Simulation summary

When a rhombohedral Cs2O (10-14)/rhombohedral CuAlO2 (01-12) junction is calculated with r2SCAN+rVV10 with HSE06 band edges, the valence offset (film less substrate) is 0.43 eV and the conduction offset (film less substrate) is -0.80 eV.